| compound | symmetry | case | theory | electron band mass [m_e] |
|---|---|---|---|---|
| alpha-beryllium iodide | Ibam | - | LDA+SOC | 0.89 |
| RbSrScF6 | Imma | - | DFT-r2SCAN | 2.50 |
| Li3Ag2AuAt6 | P31m | - | DFT-PBEsol | 0.10 |
| chalcopyrite copper gallium telluride | I-42d | -1.5% [100] uniaxial strain | GLLB-SC | 0.07 |
| Rb2Ag2US4 | C2/m | - | r²SCAN+rVV10 | 3.20 |
| Pb3S2Br2 | C2/m | - | mBEEF | 0.38 |
| LiAg3TiS4 | P-43m | - | MS-B86bl | 1.96 |
| BaSrMgS3 | Pnma | - | r²SCAN+rVV10 | 0.52 |
| ScGa7N8 | Cm | - | DFT-r2SCAN | 0.21 |
| Cs3SrCr2Cl9 | C2 | - | r²SCAN+U+rVV10 | 1.90 |
| Na2HgBr2I2 | P1 | - | HSE03+SOC | 0.51 |
| HgGe2I4 | R-3m | - | r²SCAN+rVV10 | 0.33 |